{"formula": "MgCd3SeTe3", "sg": "R3m", "xc": "CAM-B3LYP", "cell volume V (hexagonal axes) [Å³]": 795.8, "number of atoms in the cell": 24}
{"formula": "Au6In", "sg": "P4/mmm", "xc": "r2SCAN+rVV10", "cell volume V [Å³]": 133.1, "number of formula units Z": 1, "volume per atom [Å³]": 19.02}
{"formula": "AuSn", "sg": "I4/mmm", "xc": "PET-MAD-S 1.6 (machine-learned potential)", "cell volume V (4 atoms) [Å³]": 93.92, "volume per atom [Å³]": 23.48}
{"formula": "CsCN", "sg": "Pmmn", "xc": "optB88-vdW", "cell volume V [Å³]": 182.1, "number of formula units Z": 2, "volume per atom [Å³]": 30.34}
{"formula": "CoNi2Ag", "sg": "R-3m", "xc": "DFT-PBEsol", "cell volume V (hexagonal axes) [Å³]": 144.8, "number of formula units Z": 3}
{"formula": "rocksalt CdSe", "xc": "DFT-r2SCAN", "cell volume V (8 atoms) [Å³]": 184.3}
{"formula": "ordered Ga0.5Al0.5P0.25As0.75", "sg": "P-4m2", "xc": "GFN1-xTB (tight binding)", "cell volume V [Å³]": 180.8, "number of atoms in the cell": 8, "volume per atom [Å³]": 22.60}
{"formula": "V6W5Al", "sg": "Cmmm", "xc": "DFT-r2SCAN", "cell volume V [Å³]": 345.8, "number of formula units Z": 2}
{"formula": "HfTe3", "sg": "P21/m", "xc": "r2SCAN+D4", "cell volume V (Z = 2) [Å³]": 235.1}
{"formula": "AuAlSn", "sg": "C2/m", "xc": "DFT-r2SCAN", "cell volume V (12 atoms) [Å³]": 247.7}
{"formula": "LaAu3GaAl", "sg": "P2/m", "xc": "DFT-PBE", "cell volume V [Å³]": 122.2, "number of formula units Z": 1}
{"formula": "ScAl", "sg": "Pbam", "xc": "DFT-r2SCAN", "cell volume V [Å³]": 155.3, "number of formula units Z": 4}
{"formula": "Fe5HfS8", "sg": "R-3m", "xc": "DFT-r2SCAN", "cell volume V (hexagonal axes) [Å³]": 769.4, "number of atoms in the cell": 42}
{"formula": "La2ScSb3", "sg": "C2/m", "xc": "r2SCAN+rVV10", "cell volume V [Å³]": 756.5, "number of formula units Z": 4}
{"formula": "ordered Mg0.5Hg0.5Te", "sg": "P3m1", "xc": "r2SCAN+rVV10", "cell volume V [Å³]": 136.4, "number of atoms in the cell": 4}
{"formula": "Ho6TlGa2", "sg": "Immm", "xc": "DFT-r2SCAN", "cell volume V (36 atoms) [Å³]": 963.7}